Simulation summary

## ScPd5Sn (space group P4/mmm, No. 123)
r2SCAN meta-GGA results
remark: metallic, and in good metals electrons carry most of the heat
Pugh's ratio B/G: 2.62
P-wave velocity V_P: 4.78 km s⁻¹
transverse sound velocity: 2.40 km s⁻¹
mean sound velocity v_m: 2.69 km s⁻¹
Debye temperature T_D: 311 K
minimum lattice thermal conductivity κ_min: 0.80 W m-1 K-1

## YInGaSn (space group Pmmm, No. 47)
r2SCAN meta-GGA results
remark: metallic, and in good metals electrons carry most of the heat
Pugh's ratio B/G: 2.19
P-wave velocity V_P: 3.88 km s⁻¹
transverse sound velocity: 2.07 km s⁻¹
mean sound velocity v_m: 2.31 km s⁻¹
Debye temperature T_D: 241 K
minimum lattice thermal conductivity κ_min: 0.55 W m-1 K-1

## Mn3SiC (space group Cmcm, No. 63)
r2SCAN meta-GGA results
remark: metallic, and in good metals electrons carry most of the heat
Pugh's ratio B/G: 2.05
P-wave velocity V_P: 7.03 km s⁻¹
transverse sound velocity: 3.82 km s⁻¹
mean sound velocity v_m: 4.26 km s⁻¹
Debye temperature T_D: 572 K
minimum lattice thermal conductivity κ_min: 1.7 W m-1 K-1

## Ti2CoPt (space group P2/m, No. 10)
r2SCAN meta-GGA results
remark: metallic, and in good metals electrons carry most of the heat
Pugh's ratio B/G: 2.74
P-wave velocity V_P: 5.01 km s⁻¹
transverse sound velocity: 2.48 km s⁻¹
mean sound velocity v_m: 2.78 km s⁻¹
Debye temperature T_D: 340 K
minimum lattice thermal conductivity κ_min: 0.94 W m-1 K-1

## defect chalcopyrite HgGa2Se4 (space group I-4)
r²SCAN+rVV10 results
Pugh's ratio B/G: 1.92
P-wave velocity V_P: 3.39 km s⁻¹
transverse sound velocity: 1.88 km s⁻¹
mean sound velocity v_m: 2.09 km s⁻¹
Debye temperature T_D: 212 K
minimum lattice thermal conductivity κ_min: 0.46 W m-1 K-1

## InAl2C (space group P6_3/mmc, No. 194)
r2SCAN meta-GGA results
remark: metallic, and in good metals electrons carry most of the heat
Pugh's ratio B/G: 1.73
P-wave velocity V_P: 6.14 km s⁻¹
transverse sound velocity: 3.51 km s⁻¹
mean sound velocity v_m: 3.90 km s⁻¹
Debye temperature T_D: 473 K
minimum lattice thermal conductivity κ_min: 1.2 W m-1 K-1

## Sr3Ru4O12 (space group I4/mmm)
r2SCAN meta-GGA results
remark: metallic, and in good metals electrons carry most of the heat
Pugh's ratio B/G: 1.84
P-wave velocity V_P: 7.03 km s⁻¹
transverse sound velocity: 3.94 km s⁻¹
mean sound velocity v_m: 4.39 km s⁻¹
Debye temperature T_D: 565 K
minimum lattice thermal conductivity κ_min: 1.6 W m-1 K-1

## NdCuIn (space group P-62m, No. 189)
r2SCAN meta-GGA results
remark: metallic, and in good metals electrons carry most of the heat
Pugh's ratio B/G: 2.80
P-wave velocity V_P: 3.72 km s⁻¹
transverse sound velocity: 1.83 km s⁻¹
mean sound velocity v_m: 2.05 km s⁻¹
Debye temperature T_D: 217 K
minimum lattice thermal conductivity κ_min: 0.52 W m-1 K-1

## VNi5 (space group C2/m, No. 12)
r2SCAN meta-GGA results
remark: metallic, and in good metals electrons carry most of the heat
Pugh's ratio B/G: 2.33
P-wave velocity V_P: 6.42 km s⁻¹
transverse sound velocity: 3.36 km s⁻¹
mean sound velocity v_m: 3.75 km s⁻¹
Debye temperature T_D: 507 K
minimum lattice thermal conductivity κ_min: 1.5 W m-1 K-1

## chalcopyrite TlCuS2
r2SCAN meta-GGA results
Pugh's ratio B/G: 2.76
P-wave velocity V_P: 3.93 km s⁻¹
transverse sound velocity: 1.94 km s⁻¹
mean sound velocity v_m: 2.18 km s⁻¹
Debye temperature T_D: 231 K
minimum lattice thermal conductivity κ_min: 0.55 W m-1 K-1

## Ca3Zn7Ga4 (space group C2/m)
r2SCAN meta-GGA results
remark: metallic, and in good metals electrons carry most of the heat
Pugh's ratio B/G: 1.42
P-wave velocity V_P: 4.74 km s⁻¹
transverse sound velocity: 2.86 km s⁻¹
mean sound velocity v_m: 3.16 km s⁻¹
Debye temperature T_D: 357 K
minimum lattice thermal conductivity κ_min: 0.84 W m-1 K-1

## LaAgNb2O7 (space group I-4m2, No. 119)
r2SCAN meta-GGA results
Pugh's ratio B/G: 3.60
P-wave velocity V_P: 5.18 km s⁻¹
transverse sound velocity: 2.33 km s⁻¹
mean sound velocity v_m: 2.63 km s⁻¹
Debye temperature T_D: 319 K
minimum lattice thermal conductivity κ_min: 0.91 W m-1 K-1

## Y6Ru5Cu (space group Cmmm, No. 65)
r2SCAN meta-GGA results
remark: metallic, and in good metals electrons carry most of the heat
Pugh's ratio B/G: 2.39
P-wave velocity V_P: 4.72 km s⁻¹
transverse sound velocity: 2.44 km s⁻¹
mean sound velocity v_m: 2.74 km s⁻¹
Debye temperature T_D: 302 K
minimum lattice thermal conductivity κ_min: 0.73 W m-1 K-1

## LaPtO3 (space group Pbcm, No. 57)
r2SCAN meta-GGA results
Pugh's ratio B/G: 2.52
P-wave velocity V_P: 4.60 km s⁻¹
transverse sound velocity: 2.34 km s⁻¹
mean sound velocity v_m: 2.63 km s⁻¹
Debye temperature T_D: 317 K
minimum lattice thermal conductivity κ_min: 0.85 W m-1 K-1

## NaAuSn (space group Pnma, No. 62)
r2SCAN meta-GGA results
remark: metallic, and in good metals electrons carry most of the heat
Pugh's ratio B/G: 2.67
P-wave velocity V_P: 3.08 km s⁻¹
transverse sound velocity: 1.54 km s⁻¹
mean sound velocity v_m: 1.73 km s⁻¹
Debye temperature T_D: 180 K
minimum lattice thermal conductivity κ_min: 0.42 W m-1 K-1

## TiPd4Pt3 (space group Immm, No. 71)
r2SCAN meta-GGA results
remark: metallic, and in good metals electrons carry most of the heat
Pugh's ratio B/G: 2.65
P-wave velocity V_P: 4.69 km s⁻¹
transverse sound velocity: 2.35 km s⁻¹
mean sound velocity v_m: 2.64 km s⁻¹
Debye temperature T_D: 319 K
minimum lattice thermal conductivity κ_min: 0.86 W m-1 K-1